First-principles data

vdW-DF3-opt1 gives Zr₂PSe₂ (space group C2/m, No. 12) a cell volume of 218.1 Å³ and a number of formula units Z of 2.
SevenNet-0 (machine-learned potential) gives Na₃KSe₂ (space group C2/m, No. 12) a unit cell volume (24 atoms) of 728.4 Å³ and a volume per atom of 30.35 Å³.
PBEsol predicts that SSi₃O₈ (space group C2, No. 5) has a unit cell volume (Z = 2) of 329.6 Å³.
r2SCAN+rVV10 gives ZnK₂GeBr₆ (space group R3, No. 146) a unit cell volume (hexagonal axes) of 1011 Å³, a number of formula units Z of 3 and a volume per atom of 33.71 Å³.
r2SCAN+rVV10 gives Nb₃SeBr₄Cl₃ (space group P3m1, No. 156) a volume of the conventional unit cell of 270.7 Å³, a number of formula units Z of 1 and a volume per atom of 24.61 Å³.
PBE+U gives MnNaP₃O₉ (space group P6̄c2, No. 188) a cell volume V of 377.2 Å³ and a number of atoms in the cell of 28.
r²SCAN predicts that Pt₉Ni₃Co₂ (space group P2/m, No. 10) has a unit cell volume of 195.6 Å³ and a number of formula units Z of 1.
PET-OMat-S (machine-learned potential) gives PbSnSi₁₄ (space group P4̄2m, No. 111) a conventional cell volume of 356.3 Å³ and a number of formula units Z of 1.